DFT results

At the r2SCAN+SOC level, Fe3Rh2 in No. 139 shows a magnetic hardness parameter of 0.32, a bound on the energy product of 545 kJ/m³ and a spin magnetisation of 2.04 T. Experiment gives Fe0.6Rh0.4 (alloy) a saturation moment per atom of 2.26 μB (0 K).

According to r2SCAN+SOC, NbNi9Cu2 in No. 123 has a magnetic hardness parameter of 1.92, a bound on the energy product of 17 kJ/m³ and a spin magnetisation of 0.29 T.